Calculated properties

When Bi2O2Te (I4/mmm) is calculated with DFT (r2SCAN), the shear modulus is 35.3 GPa, the Young's modulus E is 92.4 GPa, the negative ratio of transverse to axial strain is 0.31, the ρ_calc is 9.43 g/cc, the bulk modulus under hydrostatic loading is 77.8 GPa and the universal anisotropic index is 0.81.
We ran DFT (r2SCAN) on Sc₅Ir₄Ag (P4/mmm, no. 123) and found that its shear modulus is 70.5 GPa, its Young's modulus E is 182 GPa, its negative ratio of transverse to axial strain is 0.29, its ρ_calc is 10.6 g/cc, its bulk modulus under hydrostatic loading is 145 GPa and its universal anisotropic index is 0.06.
When ErCd₃ (Cmcm, no. 63) is calculated with DFT (r2SCAN), the shear modulus is 29.8 GPa, the Young's modulus E is 77.6 GPa, the negative ratio of transverse to axial strain is 0.30, the ρ_calc is 9.19 g/cc, the bulk modulus under hydrostatic loading is 64.9 GPa and the universal anisotropic index is 0.89.
When Ca₈AuZn₂ (C2/m, no. 12) is calculated with DFT (r2SCAN), the shear modulus is 11.7 GPa, the Young's modulus E is 30.4 GPa, the negative ratio of transverse to axial strain is 0.30, the ρ_calc is 3.11 g/cc, the bulk modulus under hydrostatic loading is 25.3 GPa and the universal anisotropic index is 0.53.
When Y₂Ni₃CuSi₄ (P4̄m2, no. 115) is calculated with DFT (r2SCAN), the shear modulus is 78.4 GPa, the Young's modulus E is 199 GPa, the negative ratio of transverse to axial strain is 0.27, the ρ_calc is 5.92 g/cc, the bulk modulus under hydrostatic loading is 144 GPa and the universal anisotropic index is 0.31.
We ran DFT (r2SCAN) on CaGd₄O₇ (C2/m, no. 12) and found that its shear modulus is 51 GPa and its Young's modulus E is 134 GPa.
In experiments on La (P63/mmc), the shear modulus is 15 GPa (298 K), the Young's modulus is 37.7 GPa and the bulk modulus is 24.3 GPa (300 K). In experiments on La (α, P63/mmc), the density is 6.17 g/cm³ (300 K). In experiments on La (α, dhcp, P63/mmc), the Poisson's ratio is 0.28. We ran DFT (r2SCAN) on lanthanum metal (R3̄m, no. 166) and found that its shear modulus is 14.1 GPa, its Young's modulus E is 35.4 GPa, its negative ratio of transverse to axial strain is 0.25, its ρ_calc is 6.15 g/cc, its bulk modulus under hydrostatic loading is 23.9 GPa and its universal anisotropic index is 0.37.
When AgCrHfS₄ (Cm, no. 8) is calculated with DFT (r2SCAN), the shear modulus is 19.7 GPa, the Young's modulus E is 52.4 GPa, the negative ratio of transverse to axial strain is 0.33, the ρ_calc is 5.46 g/cc, the bulk modulus under hydrostatic loading is 45.6 GPa and the universal anisotropic index is 7.9.